Computed values

Formula & Space group & System & Method & Result \\
\hline
SrGe6N8 & Imm2 & - & r2SCAN & magnetic moment 0.0 Bohr magnetons per atom \\
Cs$_2$Te$_5$ & Cmcm, no. 63 & evaluated at temperature T = 300 K & r2SCAN+rVV10 & κ$_L$ 0.64 W m-1 K-1; κ$_{lat}$ without phonon-isotope scattering 0.65 W m-1 K-1; κ$_{lat}$ (grain size 100 nm) 0.56 W m-1 K-1; lattice thermal diffusivity (D$_{lat}$) 0.66 mm²/s; C$_V$ per unit volume 0.98 MJ/(m³ K); anharmonic phonon linewidth as a percentage of phonon frequency (weighted by heat capacity) 4.0 \\
L10 iron palladium(201) & - & - & r2SCAN & electron work function 4.4 eV \\
F$_6$NbSr & C2, no. 5 & - & r2SCAN & absolute value of eQV_zz/h at the niobium nucleus 84.7 MHz; highest zero-field quadrupole resonance frequency of the Nb nuclei 14.1 MHz \\
In$_3$Mg$_4$ & P6$_3$/m, no. 176 & - & r2SCAN & In 5s contribution to N(E$_F$) in states per eV per In atom 0.14; In 5p contribution to N(E$_F$) in states per eV per In atom 0.47 \\
CuMnO$_2$ & P$\bar{1}$, no. 2 & uniaxial strain ε = -1% along [100] & r2SCAN & electron effective mass 1.03 m_0 \\
KNaRbSb & P6$_3$mc, no. 186 & - & LDA & ΔH$_f$ -0.5 eV per atom \\
Co$_6$Ga$_4$LiZn & I4/mmm, no. 139 & - & PBEsol & density of states within about 0.4 eV of the Fermi energy 0.896 states/eV per atom \\